r2SCAN+rVV10 shifted to the HSE06 gap run on ordered K1.5Na0.5Se (Ibam) finished: refractive index n along [100] at λ = 589 nm = 2.00, refractive index nb at 589 nm = 2.00, index of refraction for c-polarized light (589 nm) = 1.98
r2SCAN shifted to the HSE06 gap run on RbAgBiF5 (rubidium silver bismuth fluoride) (C2/c) finished: refractive index (589 nm, 20° from c) = 1.60, index of refraction at 33° to the a-axis for a wavelength of 589 nm = 1.63, refractive index nb at 589 nm = 1.63